Simulation summary

rippite (NbKSi₂O₇) | at 0 K, r2SCAN | largest component of the clamped Pockels tensor: 10.85 pm/V | n³r^S in the optimum orientation: 57.0 pm/V | maximum clamped n³r/ε (ε along the applied field): 8.18 pm/V